We ran r2SCAN on Ag3RhCl2F6 (space group C2/m, monoclinic) and found that its volume is 16.2 Å³ per atom. We ran HSE06+D3 on Ge2Te3 (space group P-31m) and found that its volume is 27.3 Å³ per atom. We ran r2SCAN on La4Zn2In (space group R-3m, rhombohedral) and found that its volume is 29.8 Å³ per atom. We ran PET-OMat-S (machine-learned potential) on La2RhGa (space group P4/mmm, tetragonal) and found that its volume is 25.1 Å³ per atom. We ran SOGGA on Sc4In2O (space group I4/mmm, tetragonal) and found that its volume is 19.8 Å³ per atom. We ran optB86b-vdW on Mo2RuNi (space group Pmm2, orthorhombic) and found that its volume is 13.8 Å³ per atom. We ran r2SCAN on Ba4RhAsBrCl (space group P2/m, monoclinic) (-1% uniaxial strain along [010]) and found that its volume is 35.8 Å³ per atom. We ran r2SCAN on V3O (space group I-42m, tetragonal) and found that its volume is 11.2 Å³ per atom. When ordered Zn0.5Hg0.5S0.75Te0.25 (space group Pmmm, orthorhombic) is calculated with PBEsol, the volume is 20.2 Å³ per atom. When SrAuSi (space group P-6m2, hexagonal) is calculated with r2SCAN, the volume is 24.6 Å³ per atom. We ran r2SCAN on MgFeGe2 (space group Cmcm) and found that its volume is 15.6 Å³ per atom. When NaLiMg3S4 (space group P3m1, trigonal) is calculated with r2SCAN+rVV10, the volume is 20.7 Å³ per atom.